Simulation summary

Within r2SCAN meta-GGA, Na3LaBi2S6 [C2/m] is found to have an E(VB) − E(VB−1) of 0.15 eV. CuHg₂GaS₄ [I-42m] (non-spin-polarized) was studied in HSE06 hybrid DFT, where its formation energy equals -0.47 eV per atom. La4Ru2Zn [R-3m] was studied in r2SCAN meta-GGA, where its imaginary part of the interband dielectric function at 3 eV equals 17 and its imaginary part of the interband dielectric function at 5 eV equals 7.0. Within r2SCAN+rVV10, BaP [Pbca] is found to have a Vzz at the Ba nucleus of 9.05 ×10²¹ V/m², an electric field gradient asymmetry η at the barium nucleus of 0.22, a Ba NQCC (absolute value) of 51.7 MHz, a max. NQR freq. (Ba) of 26.0 MHz, a Vzz at the P nucleus of 9.47 ×10²¹ V/m² and an electric field gradient asymmetry η at the phosphorus nucleus of 0.18. Within r2SCAN meta-GGA, the (010) surface plane of KNa₂P₃O₉ [P-1] (terminated by a half-occupied layer of O over K, a half-occupied layer of O and P, from the bulk band edges) is found to have a surface ionization potential of 7.49 eV. Within r2SCAN+rVV10, CuSb₆O₈(SO₄)₂ [P-1] is found to have a magnetic moment per atom of 0.00 μ_B/atom. Within DFT (PBEsol), W₈Zn [I4/mmm] is found to have a density of states within about 0.2 eV of the Fermi energy of 0.752 states/eV per atom. AgCrHfS₄ [Imma] was studied in r2SCAN + spin-orbit coupling, where its orbital magnetic moment of chromium with spins along the b axis equals -0.023 Bohr magnetons.